According to r2SCAN+rVV10, In₁₂GeSi₁₂Se₃₅ (No. 8) has a unit-cell volume (Z = 2) of 2996 Å³ and a volume per atom of 24.97 Å³.
According to DFT (PBEsol), Zn4SSeTe2 (R3m) has a unit-cell volume (hexagonal axes) of 583.5 Å³ and a number of formula units Z of 3.
According to MACE-MPA-0 (machine-learned potential), cubic boron arsenide (No. 216) has a unit-cell volume of 111.0 Å³ and a number of atoms in the cell of 8.
According to DFT (PBEsol), WCoGe (No. 62) has a unit-cell volume (12 atoms) of 157.4 Å³.